{"compound": "AuCa₂P", "space_group": "P2₁/m, No. 11", "method": "r²SCAN", "C44 [GPa]": 45.5, "C55 [GPa]": 29.7, "C66 [GPa]": 38.3, "C15 [GPa]": 11.8, "C25 [GPa]": -2.8, "C35 [GPa]": -8.7}
{"compound": "Cr₂LaO₈Rb", "space_group": "P4/nnc, No. 126", "method": "r²SCAN", "electron effective mass mn* (density of states) [m_e]": 2.0, "electron effective density of states (Nc) at 300 K [cm^-3]": 6.9e+19, "energy difference between the first and second conduction bands [eV]": 0.13, "mh* [m_e]": 3.2, "effective hole mass for density of states calculations [m_e]": 5.2, "effective valence band density of states (300 K) [cm^-3]": 3e+20}
{"compound": "SrNiSn2Ge", "space_group": "I4mm", "method": "r²SCAN", "cell volume per atom [Å³/atom]": 22.6}
{"compound": "BaInMn₄O₇", "space_group": "F4̄3m, No. 216", "method": "PBEsol+DMFT", "max. long-lived d moment (PM state) [Bohr magnetons]": 4.528, "largest equal-time local magnetic moment of any d shell [Bohr magnetons]": 4.586}
{"compound": "SrScGe", "space_group": "P4/nmm", "method": "r²SCAN", "partial DOS of Sr 4d states at EF per eV and Sr atom": 0.10, "partial DOS of Sc 3d states at EF per eV and Sc atom": 0.21, "partial DOS of Ge 4s states at EF per eV and Ge atom": 0.001, "partial DOS of Ge 4p states at EF per eV and Ge atom": 0.029}
{"compound": "bilayer with Mo₀.₂₅W₀.₇₅Se₂ on top of MoTeS", "method": "HSE06 with r2SCAN's spin-orbit shift", "calculated band gap of MoTeS [eV]": 1.49, "calculated band gap of Mo₀.₂₅W₀.₇₅Se₂ [eV]": 1.74}
{"compound": "MnAuSb2", "space_group": "Pm", "method": "r²SCAN", "bulk modulus K [GPa]": 72}
{"compound": "Ta2GeO6", "space_group": "Cc", "system": "Bi substituting for Ge, 1 in 4", "method": "LDA", "calculated max. energy gap near EF [eV]": 2.298, "calculated energy gap between occupied and unoccupied states [eV]": 0.000}
{"compound": "Ag₂Au₉Zn₄", "space_group": "P3̄m1, No. 164", "method": "r²SCAN", "free-carrier plasma energy without interband screening [eV]": 7.06, "smallest principal Drude plasma energy ħω_p [eV]": 6.41, "plasmonic quality factor −ε1/ε2 at 633 nm": 2.1, "αs (opaque sample) [%]": 17, "visible light transmittance of a 10 nm film [%]": 37, "hyperbolic bandwidth [eV]": 0.00}
{"compound": "Au₂Ca₂In₃Zn", "space_group": "Cm, No. 8", "method": "r²SCAN", "cell volume per atom [Å³/atom]": 22.6}
{"compound": "O₆RhSrY₂", "space_group": "P2₁/c, No. 14", "method": "r²SCAN", "NN Rh–O separation [angstrom]": 1.95, "NN Y–O separation [angstrom]": 2.23, "NN Sr–O separation [angstrom]": 2.32}
{"compound": "α-molybdenum digermanide", "method": "r²SCAN", "total magnetic moment per atom [μB/atom]": 0.00}
{"compound": "LaYIr2As2", "space_group": "Imm2", "system": "1 + 1 superlattice", "method": "PET-MAD-S 1.6 (machine-learned potential)", "ΔEf [eV/atom]": -1.11}
{"compound": "SrNiF6", "space_group": "R-3", "method": "r2SCAN+U", "electric field gradient Vzz at Sr [×10²¹ V/m²]": 1.74, "Sr quadrupolar asymmetry parameter ηQ": 0.00, "absolute value of eQV_zz/h at the strontium nucleus [MHz]": 12.8, "highest nuclear quadrupole resonance frequency of strontium [MHz]": 2.14, "electric field gradient Vzz at Ni [×10²¹ V/m²]": 0.27, "Ni quadrupolar asymmetry parameter ηQ": 0.00}
{"compound": "C₂MgO₆Ra", "space_group": "R3̄m, No. 166", "method": "r²SCAN", "C 2p orbital occupancy per atom": 1.4, "occupied C 2p band center relative to the valence band maximum [eV]": -6.26, "O 2p orbital occupancy per atom": 4.9, "occupied O 2p band center relative to the valence band maximum [eV]": -3.45}
{"compound": "NiRuTa₆", "space_group": "Pm3̄, No. 200", "method": "r²SCAN", "free-carrier plasma energy without interband screening [eV]": 3.44, "lowest plasmon frequency [eV]": 22.22, "plasmonic quality factor −ε1/ε2 at 633 nm": 0.08, "αs (opaque sample) [%]": 34, "visible light transmittance of a 10 nm film [%]": 12, "mean ε2 over 800–2500 nm (interband only, no Drude term)": 58}
{"compound": "CdF₁₂Fr₄Ni₃", "space_group": "R3̄m, No. 166", "method": "r2SCAN+U", "cell volume per atom [Å³/atom]": 17.3}
{"compound": "RhRu₂Sc₄Sn", "space_group": "R3̄m, No. 166", "method": "r²SCAN", "interband contribution to ε2 at 0.5 eV": 50, "interband contribution to ε2 at 0.75 eV": 82, "interband contribution to ε2 at 1 eV": 48, "interband contribution to ε2 at 1.25 eV": 27, "interband contribution to ε2 at 1.5 eV": 19, "interband contribution to ε2 at 2 eV": 11}
{"compound": "GaGeHf₄", "space_group": "I422, No. 97", "method": "r²SCAN", "cell volume per atom [Å³/atom]": 19.4}
{"compound": "Ba2MgBi2", "space_group": "Cmc21", "system": "Eu on Ba's site, site 4a at 0 0.03 0, in the growth that favours it most", "method": "r2SCAN+rVV10 with HSE06 band edges", "remark": "further charges may be stable", "formation energy ΔEf with the Fermi level at the center of the bandgap [eV]": 0.05}
{"compound": "D022 niobium trialuminide", "space_group": "I4/mmm, No. 139", "system": "+1% equibiaxial strain in (110)", "method": "HISS", "D(E) averaged from about 0.2 eV below to about 0.2 eV above EF [states/eV per atom]": 0.117, "strain energy per atom [meV atom⁻¹]": 3.533, "⟨σ∥⟩ (tension positive) [GPa]": 3.543}
{"compound": "ordered W₀.₆Mo₀.₄S₁.₂Se₀.₈", "space_group": "Cm, No. 8", "system": "two-dimensional structure, 2-layer", "method": "PET-OMat-S+D3(BJ) (machine-learned potential)", "cleavage energy [J/m2]": 0.55}
{"compound": "Gd2CdSe4", "space_group": "Fd-3m", "method": "r2SCAN+rVV10", "Néel temperature [K]": 0.74, "MFA critical temperature Tc [K]": 4.5, "θCW [K]": -14, "spin wave (SW) bandwidth WSW [meV]": 0.62}
{"compound": "Cu₂GaTi", "space_group": "Fm3̄m, No. 225", "method": "r²SCAN", "cell volume per atom [Å³/atom]": 13.2}
{"compound": "Sr3Rh", "space_group": "Cmcm", "method": "r2SCAN+rVV10", "hyperbolic bandwidth [eV]": 0.00, "mean ε2 over 800–2500 nm (interband only, no Drude term)": 24}
{"compound": "Cu₉Dy₂Mn₃P₇", "space_group": "P6̄, No. 174", "method": "r²SCAN", "shear modulus [GPa]": 58.8, "modulus of elasticity in tension [GPa]": 152, "ν": 0.29, "calculated density [g/cc]": 7.17, "incompressibility K [GPa]": 120, "Ranganathan–Ostoja-Starzewski anisotropy index": 0.07}
{"compound": "AgPt₄Zn₈", "space_group": "Pmm2, No. 25", "method": "r²SCAN", "NN Ag–Zn separation [angstrom]": 2.53, "NN Pt–Zn separation [angstrom]": 2.57, "minimum Zn–Zn interatomic distance [angstrom]": 2.58}
{"compound": "SrNb₂O₆ (strontium metaniobate)", "space_group": "P2₁/c, No. 14", "system": "V(Sr) defect", "method": "HSE", "trap level Et − Ev (+2/+3) [eV]": 1.10, "trap depth Ec − Et (+2/+3) [eV]": 3.43, "trap level Et − Ev (+1/+2) [eV]": 1.27, "trap depth Ec − Et (+1/+2) [eV]": 3.27}
{"compound": "Al₄C₅Ta", "space_group": "I4/m, No. 87", "method": "r²SCAN", "cell volume per atom [Å³/atom]": 10.0}
{"compound": "Sr5In3", "space_group": "I4/mcm", "system": "(001) surface, ending in half a plane of In over 2 Sr", "method": "r²SCAN", "Δz of surface In (positive away from the slab center) [angstrom]": -0.93}
{"compound": "C₇H₁₄CuN₄S₂", "space_group": "P2₁, No. 4", "method": "r2SCAN+rVV10", "hull distance [meV atom⁻¹]": 183, "cohesive energy of the solid [eV/atom]": 4.24, "calculated density [g/cc]": 1.71}
{"compound": "BaGaMg", "space_group": "P4/nmm, No. 129", "method": "vdW-DF3-opt1", "remark": "doubtful: it includes the strain energy of another functional's geometry", "ΔEf [eV/atom]": -0.36}